Simulation summary

CdGeN2 [Pna21] by AMSET without the carriers' screening of phonons (r2SCAN's bands fitted to HSE06's, with spin-orbit coupling) → AMSET-calculated electron mobility μe at 900 K 64 cm2/V·s, peak n-type thermoelectric power factor S²σ at 900 K from AMSET 4.7 μW/(cm K²), Seebeck coefficient calculated with AMSET at 900 K and an electron concentration of 10¹⁹ cm⁻³ -219 uV/K, maximum n-type thermoelectric figure of merit at 900 K for an assumed κL 0.32, AMSET electron mobility along the second-best axis at 900 K 65 cm2/V·s, electron POP scattering rate at 900 K (undoped crystal) 125.6 per ps
La2MoO6 [I41/acd] by AMSET without the carriers' screening of phonons (r2SCAN's bands fitted to HSE06's, with spin-orbit coupling) → AMSET-calculated electron mobility μe at 900 K 0.0 cm2/V·s, peak n-type thermoelectric power factor S²σ at 900 K from AMSET 1.0 μW/(cm K²), Seebeck coefficient calculated with AMSET at 900 K and an electron concentration of 10¹⁹ cm⁻³ -552 uV/K, maximum n-type thermoelectric figure of merit at 900 K for an assumed κL 0.08, AMSET electron mobility along the second-best axis at 900 K 0.0 cm2/V·s, electron POP scattering rate at 900 K (undoped crystal) 1085.3 per ps